First-principles data

Compound  Symmetry  Method  Result
triclinic GaTeSe2  P1  r²SCAN+rVV10  hull distance 99 meV atom⁻¹; cohesive energy (E_coh) 3.08 eV/atom; density ρ 4.95 g/cm³; ΔHf (incl. SOC) -0.345 eV/atom
monoclinic SrNiHfS3  P2_1/m  r²SCAN  net magnetic moment μ 0.0 μB per atom